Ba2BiVO6 in Cmc21, #36; PBEsol; formation energy: -2.50 eV per atom